{"formula": "IrPO4", "sg": "Imma", "xc": "DFT-r2SCAN", "Fröhlich coupling α of the holes": 1.80, "binding of the holes' large polaron [meV]": 164.6, "mean energy of the longitudinal polar phonons [meV]": 90}